Q: What does MACE-MPA-0 (machine-learned potential) give for hexagonal ZrNbSiC (space group P63mc)?
A: The volume of the unit cell (8 atoms) is 120.0 Å³.